Q: What does rVV10 give for Hf5Sn3 (P63/mcm)?
A: The formation energy from the elements is -0.29 eV atom⁻¹.

Task: estimate the r²SCAN+U result for LiNpCl5 (lithium neptunium chloride) (C2/c, no. 15).
Answer: width of the fully spin-polarized energy window below the VBM 0.57 eV and conduction band edge splitting ΔEc between spin channels 0.84 eV

Q: What does r2SCAN meta-GGA give for intermetallic PrMgNi4 (F-43m, no. 216)?
A: The dν/dP of the highest-wavenumber mode is 5.7 cm-1/GPa, the Grüneisen parameter γi of the highest-wavenumber mode is 2.63, the smallest Gruneisen parameter of phonon modes at 50 cm-1 and above is 0.4 and the bulk modulus B is 123 GPa.

Q: What does r2SCAN meta-GGA give for BaCa2Cd (Cmcm)?
A: The K0 is 18 GPa.